Ni₂CuIn intermetallic [P4/mmm] by HSE (remark: doubtful) => mean Fermi velocity ⟨vF⟩ 6.686 10⁵ m/s
SrCuZn₂Ga intermetallic [Imm2] by r²SCAN => width of the energy range where the principal components of Re ε differ in sign 0.00 eV, mean ε2 over 800–2500 nm (interband only, no Drude term) 36
bismuth oxyselenide [C2/c] by r2SCAN+SOC (remark: The undoped crystal's own electrons and holes change the coefficient by 10 μV/K or more up to 10¹⁸ per cm³ at 900 K, and the second set's often at heavier doping and lower temperature too. Those values hang on the gap, and on giving electrons and holes the same relaxation time. r2SCAN usually makes a gap too narrow. HSE06 gives these bands a gap of 1.41 eV) => intrinsic Seebeck coefficient at 600 K -566 μV K⁻¹, intrinsic Seebeck coefficient at 900 K -398 μV K⁻¹
Ba3Ni2O6 [I4/mmm] by r2SCAN+U (remark: metallic, and in good metals electrons carry most of the heat) => B/G 2.07, longitudinal sound velocity 5.08 km/s, transverse speed of sound 2.75 km/s, mean sound speed 3.07 km/s, Debye characteristic temperature 369 K, minimum lattice contribution to the thermal conductivity 0.96 W m-1 K-1
CuP10 [P-1], electrons by r2SCAN+SOC (remark: The undoped crystal's own electrons and holes change the coefficient by 10 μV/K or more up to 10¹⁸ per cm³ at 900 K, and the second set's often at heavier doping and lower temperature too. Those values hang on the gap, and on giving electrons and holes the same relaxation time. r2SCAN usually makes a gap too narrow. HSE06 gives these bands a gap of 1.67 eV) => thermopower S with 1e+18 carriers/cm³ at 900 K -614 μV K⁻¹, thermopower S with 1e+19 carriers/cm³ at 900 K -476 μV K⁻¹, thermopower S with 1e+20 carriers/cm³ at 900 K -280 μV K⁻¹, thermopower S with 1e+21 carriers/cm³ at 900 K -98 μV K⁻¹
bilayer LaSe₃ by r2SCAN+rVV10 (remark: this method failed a lab check: work of separation) => separation energy per unit area 0.346 J/m2
barium lanthanum palladium phosphide (BaLaPd₂P₂) [P-3m1], (0001) plane strained biaxially by -2.4% by SG4 => V/N 21.2 Å³ per atom
CsLiTeCl₆ [P312], pressurized to 4 GPa by GGA-PBEsol => lowest optical-branch frequency at the BZ center (negative for an imaginary mode) -40.67 1/cm, mean electronic dielectric constant ε∞ 3.814, mean long-wavelength refractive index 1.953, refractive index difference ne − no -0.051
W(110) on TaN(10−10) (tungsten carbide structure) by r2SCAN+rVV10 => interface separation energy 3.62 J/m2, Wad (capped at 2γ_metal) 3.62 J/m2, wetting angle 94 deg, film–substrate separation 1.82 Å
NiCu [Pnma], (100) surface, 3.5 Å film by GGA-PBEsol => average nearest-neighbor distance ⟨dNN⟩ 2.374 Å, slab thickness d between the centres of the outermost atoms 2.041 Å, shortest interatomic distance d_min 2.334 Å
Cs2RbTlCl4 [P2/m] by r2SCAN+rVV10 => density of states effective mass for electrons 0.82 m0, conduction band effective density of states Nc at 300 K 1.9e+19 per cm³, energy separation between the two lowest conduction bands 0.71 eV, hole mass 2.5 m0, valence-band density-of-states effective mass 2.9 m0, effective density of states in the valence band at 300 K 1.3e+20 per cm³
ZnBeSi₂N₄ [I-4], P on the Si site, Wyck. 2b, frac. coords. 0 0 0.5 by HSE => ε(1+/0) − Ev 4.71 eV, Ec − ε(1+/0) 0.07 eV
LaScCu₂ intermetallic [R-3m] by r²SCAN => magnitude of the Sc quadrupole coupling constant 42.4 MHz, max. NQR freq. (Sc) 9.09 MHz, principal component of the electric field gradient at the copper site 3.77 ×10²¹ V/m², copper electric field gradient (EFG) asymmetry parameter 0.00, magnitude of the Cu quadrupole coupling constant 20.0 MHz, max. NQR freq. (Cu) 10.0 MHz
Pb4CdS2Te3 [Cm] by HSE => V/N 30.7 Å³ per atom
barium lanthanum telluride (BaLaTe₂) [R-3m] by MACE-MPA-0 (machine-learned potential) => bulk modulus 42 GPa
phosphoryl fluoride [P-3m1] by r2SCAN+SOC => spin splitting ΔEVB 0.00 meV, linear-in-k valence-band spin-splitting parameter 0.00 eV Å, conduction-electron spin splitting 0.00 meV, conduction-band spin-splitting constant α 0.00 eV Å